{"compound": "MgPd6Ag2", "space_group": "P4_2/mnm, #136", "method": "r²SCAN", "colour CIELAB (L*)": 82, "colour CIELAB (a*)": 0.00, "colour CIELAB (b*)": 6, "colour CIELAB (C*)": 6}
{"compound": "Ti2CrSi6", "space_group": "C222", "method": "r²SCAN", "resistivity times mean free path along worst axis [×10⁻¹⁶ Ω m²]": 24.1}
{"compound": "Ba2YWO6", "space_group": "P42/m", "method": "r2SCAN+U", "bulk over shear modulus": 2.13, "longitudinal sound speed [km/s]": 5.73, "transverse sound speed [km/s]": 3.08, "mean sound speed [km/s]": 3.44, "Debye temperature [K]": 416, "minimum lattice thermal conductivity [W/(m K)]": 1.1}
{"compound": "YAlF6", "space_group": "Fm-3m", "method": "GGA-PBEsol", "shear modulus (Hill average) [GPa]": 42.86, "Young's modulus (Hill average) [GPa]": 112.1, "elastic constant C11 [GPa]": 247.6, "elastic constant C12 [GPa]": 22.42, "elastic constant C44 [GPa]": 19.42}
{"compound": "C14H14Cl2Sn", "space_group": "C2/c, #15", "method": "r2SCAN+rVV10", "energy above hull [meV/atom]": 138, "cohesive energy [eV/atom]": 4.86, "density [g/cm³]": 1.86, "formation energy with spin-orbit coupling [eV/atom]": -0.125}
{"compound": "ordered Sn0.375Ge0.375Si0.25", "space_group": "R3m, #160", "method": "PET-OMAD-S (machine-learned potential)", "lowest optical phonon at the zone centre (negative if imaginary) [cm⁻¹]": 19.10}
{"compound": "SrMnO4", "space_group": "P2_1/c, #14", "method": "r2SCAN+U", "shear modulus [GPa]": 28, "Young's modulus [GPa]": 73}
{"compound": "BaPt3P", "space_group": "P4/nmm, #129", "method": "r²SCAN", "mean Bader charge (Ba) [e]": 1.33, "mean Bader charge (Pt) [e]": -0.43, "mean Bader charge (P) [e]": -0.04}
{"compound": "FePd2Al3", "space_group": "P-3m1, #164", "method": "MACE-MPA-0 (machine-learned potential)", "remark": "not the ground state", "bulk modulus [GPa]": 148}
{"compound": "YSc3Mg3", "space_group": "P6_3/m, #176", "method": "r²SCAN", "states at the Fermi level [per eV per atom]": 0.84}
{"compound": "Ti11RhB24", "space_group": "R-3m, #166", "method": "r²SCAN", "density [g/cm³]": 4.80, "energy above competing phases [meV/atom]": 57, "cohesive energy [eV/atom]": 6.70, "states at Fermi level [per eV per atom]": 0.23}
{"compound": "Y5Rh2Pd", "space_group": "I4/mcm, #140", "method": "r²SCAN", "resistivity times mean free path along worst axis [×10⁻¹⁶ Ω m²]": 31.3, "spin polarisation of current [%]": 12}
{"compound": "La2FePt3Ge4", "space_group": "P-4m2, #115", "method": "r²SCAN", "states at the Fermi level [per eV per atom]": 0.44}
{"compound": "Ni6Ge2B", "space_group": "P-62m", "method": "r²SCAN", "energy of formation [eV/atom]": -0.28}
{"compound": "K2LiGa3F12", "space_group": "R-3m", "method": "r²SCAN", "electron mass (in the ab plane) [m_e]": 0.58, "electron mass (along c) [m_e]": 0.62}
{"compound": "Ca2Hg", "space_group": "Pnma, #62", "method": "r²SCAN", "plasma frequency [eV]": 2.91, "rms Fermi velocity [×10⁵ m/s]": 3.53, "resistivity times mean free path [×10⁻¹⁶ Ω m²]": 22.7, "lowest plasma frequency [eV]": 2.18, "highest plasma frequency [eV]": 3.90, "resistivity times mean free path along best axis [×10⁻¹⁶ Ω m²]": 14.2}
{"compound": "Cu2ZnSiSeS3(001) surface", "space_group": "Cm, #8", "system": "top layer a half layer of Cu, then 2 S, from the bulk band edges", "method": "HSE", "surface electron affinity [eV]": 3.18}
{"compound": "Hf3ZnN", "space_group": "C2/m, #12", "method": "r²SCAN", "field gradient Vzz (Zn) [×10²¹ V/m²]": -4.66, "field gradient's asymmetry (Zn)": 0.67, "quadrupole coupling size (Zn) [MHz]": 13.7, "highest NQR line (Zn) [MHz]": 3.84, "field gradient Vzz (N) [×10²¹ V/m²]": -0.78, "field gradient's asymmetry (N)": 0.96}
{"compound": "half-Heusler NbRuSb", "space_group": "F-43m", "system": "O on Sb's site, in the growth that favours it most", "method": "r2SCAN with HSE06 band edges", "formation energy with Fermi level at valence band top (charge -1) [eV]": 6.30, "formation energy with Fermi level at valence band top (charge -2) [eV]": 7.50}
{"compound": "Ni2C", "space_group": "Pnnm", "method": "PBEsol+SOC", "density of states within about 0.2 eV of the Fermi level [states/eV per atom]": 0.250}
{"compound": "Ta3NbMoS10", "space_group": "R3m, #160", "method": "HSE", "theoretical band gap [eV]": 0.14}
{"compound": "NiPt3", "space_group": "P4/mmm, #123", "method": "r²SCAN", "highest mode slope [cm-1/GPa]": 2.4, "highest mode Gruneisen parameter": 2.45, "least Gruneisen parameter of modes from 50 cm-1": 2.45, "bulk modulus [GPa]": 252}
{"compound": "Cu2Ga2TeSe3", "space_group": "C2", "method": "r2SCAN+rVV10", "shear modulus [GPa]": 31, "Young's modulus [GPa]": 80}
{"compound": "LuAlTa2N4O2", "space_group": "Fmm2, #42", "method": "HSE", "theoretical band gap [eV]": 0.50}